With PET-MAD, harmonic, at constant volume, on a structure that the potential relaxed and DFT didn't, we obtain for K₂Cu₂ThS₄ in C2/m (element: K) a harmonic heat capacity at 298 K by a learned potential of 212.4 J/(mol K).
Calculations on Fe₂IrSi in F4̄3m with a learned potential, harmonic, at constant volume, on a structure that the potential relaxed and DFT didn't yield a harmonic heat capacity at 298 K by a learned potential of 90.4 J/(mol K).
Calculations on Na₂HgSnS₄ in I4̄2m with a learned potential, harmonic, at constant volume, on a structure that the potential relaxed and DFT didn't yield a harmonic heat capacity at 298 K by a learned potential of 183.2 J/(mol K).
With a learned potential, harmonic, at constant volume, on a structure that the potential relaxed and DFT didn't, we obtain for Bi₄Re₂O₁₃ in Pc a harmonic heat capacity at 298 K by a learned potential of 369 J/(mol K).
Calculations on NaBa₂As in R3̄m (element: Na) with a learned potential, harmonic, at constant volume, on a structure that the potential relaxed and DFT didn't yield a harmonic heat capacity at 298 K by a learned potential of 98.0 J/(mol K).
Calculations on Na5LiAl2F12 in R3 with a learned potential, harmonic, at constant volume, on a structure that the potential relaxed and DFT didn't yield a harmonic heat capacity at 298 K by a learned potential of 410 J/(mol K).
Calculations on KIrTe2 in P-3m1 (element: Te) with a learned potential, harmonic, at constant volume, on a structure that the potential relaxed and DFT didn't yield a harmonic heat capacity at 298 K by a learned potential of 96.0 J/(mol K).
Calculations on Ca8Si17O36F12 in P2 with a learned potential, harmonic, at constant volume, on a structure that the potential relaxed and DFT didn't yield a harmonic heat capacity at 298 K by a learned potential of 1212 J/(mol K).
In experiments on Na3PO4 (P-421c), the heat capacity is 36.68 cal/(mol K) (298.15 K, adiabatic calorimetry). With a learned potential, harmonic, at constant volume, on a structure that the potential relaxed and DFT didn't, we obtain for tribasic sodium phosphate (Na₃PO₄) in R3c a harmonic heat capacity at 298 K by a learned potential of 146.4 J/(mol K).
With a learned potential, harmonic, at constant volume, on a structure that the potential relaxed and DFT didn't, we obtain for ZrOF₂·6H₂O in P2/m a harmonic heat capacity at 298 K by a learned potential of 268 J/(mol K).
Calculations on MnPO₃F in P6₃mc with a learned potential, harmonic, at constant volume, on a structure that the potential relaxed and DFT didn't yield a harmonic heat capacity at 298 K by a learned potential of 102.0 J/(mol K).
With a learned potential, harmonic, at constant volume, on a structure that the potential relaxed and DFT didn't, we obtain for CaAl₂P₂ in P6₃/mmc a harmonic heat capacity at 298 K by a learned potential of 108.0 J/(mol K).